Computed values

Formula & Symmetry & Theory & Magnetic moment [μB per formula unit] \\
\hline
TiCuBe$_{2}$ intermetallic & R$\bar{3}$m & DFT (r2SCAN) & 0.9 \\